First-principles data

Au₃Ge₅P₆ (I4̄3m, No. 217), (110) surface by r²SCAN+rVV10 -> surface energy 0.98 J/m2